DFT results

Ba3LaLuS6 (space group R-3c) / r2SCAN+rVV10 / calculated Eg 2.57 eV
CaPd12 (space group P6/mmm) / r2SCAN / calculated Eg 0.00 eV